Simulation summary

r²SCAN predicts that F5MgSb [C2/c] has a net moment of 0.0 μB/atom.
r²SCAN with HSE06 band edges gives silicon-site aluminum (AlSi) in AgGaS4Si [I-4] (remark: further charges may be stable) a unpaired electrons (charge 0) of 1 and a unpaired electrons (charge -1) of 0.00.